triclinic SnSi4Ge4C (space group P1) by DFT (r2SCAN) → conventional cell volume (10 atoms) 199.3 Å³, volume per atom 19.93 Å³
cubic ZrAgAu4 (space group F-43m) by DFT (PBEsol) → conventional cell volume (24 atoms) 438.5 Å³
monoclinic Li3Fe2O5 (space group C2/m) by DFT (r2SCAN) → conventional cell volume 169.6 Å³, number of formula units Z 2, volume per atom 8.480 Å³
tetragonal Y5AsTe4 (space group I4/mmm) by r2SCAN+rVV10 → conventional cell volume (20 atoms) 561.4 Å³
Zn6Se3Te2S (space group P1) by DFT (r2SCAN) → conventional cell volume (Z = 1) 262.1 Å³
tetragonal MgMn2FeC (space group P4/mmm) by DFT (r2SCAN) → conventional cell volume (5 atoms) 63.35 Å³
tetragonal IrNiSi (space group P42/mmc) by GAM → conventional cell volume 81.79 Å³, number of atoms in the cell 6, volume per atom 13.63 Å³
tetragonal ZrVSi (space group P4/nmm) by DFT (r2SCAN) → conventional cell volume (6 atoms) 97.92 Å³